DFT results

Within DFT-PBEsol, tetragonal PdNi₂Al (P4/mmm) (at 2.5 GPa) is found to have a volume of 11.9 Å³ per atom.

Within rev-vdW-DF2, orthorhombic ordered InTe₀.₅S₀.₅ (Ima2) ((001) in-plane biaxial strain of +2.4%) is found to have a volume of 30.6 Å³ per atom.

tetragonal MgCoGa (I4mm) was studied in DFT-r2SCAN, where its volume equals 14.5 Å³ per atom.

Within HSE03, trigonal Ti₆Sc₂N (P-3m1) is found to have a volume of 17.2 Å³ per atom.